* Cd₂Zn₅S₅Se₂ (R3m, No. 160): AM05 (remark: doubtful: it includes the strain energy of another functional's geometry) enthalpy of formation -0.64 eV atom⁻¹
* CuMg₁₄VO₁₆ (Pmmm, No. 47): r²SCAN+U enthalpy of formation -2.85 eV atom⁻¹
* Mn₂C (I4/mcm, No. 140): DFT (r2SCAN) (remark: doubtful) enthalpy of formation 0.27 eV atom⁻¹
* Pb₄CmF₁₁ (R3m, No. 160): DFT (r2SCAN) enthalpy of formation -2.95 eV atom⁻¹
* Ti₂Nb₂B₃ (R3̄m, No. 166): MACE-MPA-0 (machine-learned potential) enthalpy of formation -0.39 eV atom⁻¹
* In3GaN2Sb2 (C2/m): DFT (r2SCAN) enthalpy of formation 0.38 eV atom⁻¹
* Zr₂CuSb₃ (P2₁/m, No. 11): r²SCAN+rVV10 enthalpy of formation -0.54 eV atom⁻¹
* Pd₁₂Pt₅Ag (C2/m, No. 12): DFT (r2SCAN) enthalpy of formation -0.02 eV atom⁻¹
* Pb₂Cd₂SSe₃ (Pm, No. 6): DFT (PBEsol) enthalpy of formation -0.51 eV atom⁻¹
* Li₉NS₃ (Pm3̄m, No. 221): DFT (r2SCAN) enthalpy of formation -1.18 eV atom⁻¹
* Ag15In4Sb (P4/mmm): DFT (r2SCAN) enthalpy of formation -0.02 eV atom⁻¹
* Pt6Mn5Cu (C2/m): DFT (PBEsol) (remark: not the ground state) enthalpy of formation -0.14 eV atom⁻¹
* In₃O₄ (R3̄m, No. 166): r²SCAN+rVV10 enthalpy of formation -1.70 eV atom⁻¹
* RaZnOSe (Cmcm): hybrid DFT (HSE06) enthalpy of formation -1.79 eV atom⁻¹
* AgPa3O2N4 (R-3m): DFT (r2SCAN) enthalpy of formation -2.21 eV atom⁻¹
* RbLaF₄ (Pnma, No. 62): DFT (r2SCAN) enthalpy of formation -4.01 eV atom⁻¹
* cubic double perovskite Sr₂GaSbO₆: DFT (r2SCAN) enthalpy of formation -2.46 eV atom⁻¹
* Na₃PtAg₂Sn₃ (Pnma, No. 62): DFT (r2SCAN) enthalpy of formation -0.28 eV atom⁻¹
* HfPdSb (P6̄2m, No. 189): DFT (PBEsol) enthalpy of formation -0.60 eV atom⁻¹
* Au₇Ga₂ (P6̄2m, No. 189): DFT (r2SCAN) enthalpy of formation -0.08 eV atom⁻¹
* ScHfRhZn (P4mm, No. 99): AM05 enthalpy of formation -0.59 eV atom⁻¹
* Au4Ga3Sb3 (P3m1): DFT (r2SCAN) enthalpy of formation -0.07 eV atom⁻¹
* Sc₂O₂Se (P3̄m1, No. 164): DFT (r2SCAN) (remark: doubtful: it includes the strain energy of another functional's geometry) enthalpy of formation -3.24 eV atom⁻¹
* Ba₄BeO₅ (P2₁, No. 4): DFT (r2SCAN) enthalpy of formation -2.68 eV atom⁻¹
* Tl₃U₃VS₈ (R3̄m, No. 166): r²SCAN+rVV10 enthalpy of formation -1.32 eV atom⁻¹
* Rh₅Al₂As (Pbam, No. 55): DFT (r2SCAN) enthalpy of formation -0.73 eV atom⁻¹
* MoV₃O₈ (P2/m, No. 10): r²SCAN+rVV10 (remark: doubtful: it includes the strain energy of another functional's geometry) enthalpy of formation -2.59 eV atom⁻¹
* MgGa₂S₄ (C2/c, No. 15): RPBE enthalpy of formation -0.86 eV atom⁻¹
* LaTiAs (P4/nmm): DFT (r2SCAN) enthalpy of formation -1.08 eV atom⁻¹
* Pt5Cu7 (P3m1): OFR2 (remark: doubtful: it includes the strain energy of another functional's geometry) enthalpy of formation -0.09 eV atom⁻¹
* CrTi2Se4 (C2/m): DFT (r2SCAN) enthalpy of formation -1.19 eV atom⁻¹
* Sr₂HfZn (Cmcm, No. 63): DFT (r2SCAN) enthalpy of formation 0.00 eV atom⁻¹